DFT results

We ran G0W0@r2SCAN on TiTcO4 in I4_1md, No. 109 (start: r²SCAN) and found that its CBM exchange splitting ΔEex (G₀W₀/r²SCAN) is 0.00 eV and its VBM spin splitting from G0W0 with an r2SCAN starting point is 0.00 eV.